| Compound | Space group | Theory | Remark | Result |
|---|---|---|---|---|
| ZrWO4 | Cmcm | DFT (r2SCAN) | - | total spin moment 0.00 μB/formula unit |
| trigonal MoV₂Se₂Te₄ | P3m1 | r²SCAN+rVV10 | another spin order may be lower | magnetic moment 2.00 μB/formula unit |
| double perovskite FeNaCs₂Cl₆ | - | rVV10 | in its own antiferromagnetic order | net moment per formula unit 0.00 μB |
| FeCo2Pt | P4mm | optB86b-vdW | another spin order may be lower | total spin moment per formula unit 6.29 μB |